Computed values

crystal  space group  case  functional  remark  result
trigonal Ti6CO2  P-31m  -  DFT (r2SCAN)  -  shear modulus 79.0 GPa; Young's modulus 209 GPa; Poisson ratio 0.32; density 4.94 g/cm³; hydrostatic bulk modulus 196 GPa; universal anisotropy index 0.38
orthorhombic GeAsSe  Pnna  V(Ge) defect, site 4c at 0.25 0 0.23  hybrid DFT (HSE06)  further charges may be stable  transition level above valence band (+1/0) 0.73 eV; transition level below conduction band (+1/0) 1.57 eV; transition level above valence band (0/-1) 1.00 eV; transition level below conduction band (0/-1) 1.30 eV; transition level above valence band (-1/-2) 1.81 eV; transition level below conduction band (-1/-2) 0.50 eV
orthorhombic PtGeS  Pca21  -  HSE06 + spin-orbit coupling  -  undoped Seebeck coefficient (a, 900 K) -241 μV/K; undoped Seebeck coefficient (b, 900 K) 17 μV/K; undoped Seebeck coefficient (c, 900 K) -375 μV/K
tetragonal SrCu2Sb2  P4/nmm  neutral V(Cu) defect, site 2a at 0.75 0.25 0, Cu-rich  DFT (r2SCAN)  -  formation energy 0.15 eV
GeO  -  isolated sheet  MGGAC  -  ionization potential 6.49 eV
tetragonal Sr2CoAuN  P4/mmm  -  DFT (r2SCAN)  -  Curie Weiss temperature -735 K
tetragonal SmCu2Sn2  P4/nmm  (100) surface, SmCu2Sn2 termination above SmCu2Sn2  DFT (r2SCAN)  -  outer atoms move out from slab middle (Sm) -0.28 Å; outer atoms move out from slab middle (Cu) -0.11 Å; outer atoms move out from slab middle (Sn) 0.24 Å
monoclinic Hf2TiS6  C2/m  hole-type charge carriers  r2SCAN + spin-orbit coupling  The undoped crystal's own electrons and holes change the coefficient by 10 μV/K or more up to 10¹⁸ per cm³ at 600 K and up to 10¹⁹ at 900 K, and the second set's often at heavier doping and lower temperature too. Those values hang on the gap, and on giving electrons and holes the same relaxation time. r2SCAN usually makes a gap too narrow. HSE06 gives these bands a gap of 1.28 eV  Seebeck coefficient at 900 K (doping 1e+18 per cm³) 156 μV/K; Seebeck coefficient at 900 K (doping 1e+19 per cm³) 374 μV/K; Seebeck coefficient at 900 K (doping 1e+20 per cm³) 312 μV/K; Seebeck coefficient at 900 K (doping 1e+21 per cm³) 134 μV/K
monoclinic ScGaAl2S6  C2/c  -  DFT (r2SCAN)  -  band centre from the valence band top (filled shells, S 3p) -2.54 eV
triclinic Ag2PdAuCl6  P1  -  r2SCAN+rVV10  -  electron density of states mass 9.2 m_e; effective density of conduction states at 300 K 7e+20 per cm³; distance to the next conduction band of its spin 0.48 eV; hole mass 7.2 m_e; hole density of states mass 6.9 m_e; effective density of valence states at 300 K 4.6e+20 per cm³
orthorhombic AlGa2NAs2  Imm2  +1.5% uniaxial strain along [100]  SevenNet-l3i5 (machine-learned potential)  without LO-TO splitting  highest zone-center phonon 441 cm-1
tetragonal Mg5SeS4  I4/mmm  Fe(Mg) defect, site 2a at 0 0 0  r2SCAN with HSE06 band edges  -  zero phonon line (electron capture at charge +1) 2.28 eV; relaxation energy (electron capture at charge +1) 0.41 eV; mean phonon energy (electron capture at charge +1) 40 meV; lower bound on the Huang Rhys factor (electron capture at charge +1) 10.4; classical barrier to nonradiative capture (electron capture at charge +1) 2.13 eV; emission peak if radiative (electron capture at charge +1) 1.87 eV